[r²SCAN] Ag2InO4 (I41/a, #88): unit cell volume = 336.4 Å³, number of formula units Z = 4, volume per atom = 12.01 Å³
[PBEsol] MoPd6Zn (P4/mmm): cell volume V (8 atoms) = 115.1 Å³